Simulation summary

HfTaAg in P4/nmm; DFT (r2SCAN); unit cell volume: 112.9 Å³; number of formula units Z: 2
cobalt metal in Fm-3m; EAM (force field); cell volume V (4 atoms): 44.70 Å³; volume per atom: 11.18 Å³
CrFeO<sub>3</sub> in R3c; vdW-DF-cx; unit cell volume (hexagonal axes, 30 atoms): 286.6 Å³
Zr<sub>3</sub>NbGa<sub>2</sub>C<sub>2</sub> in P3m1; DFT (PBEsol); unit cell volume (Z = 1): 127.3 Å³; volume per atom: 15.92 Å³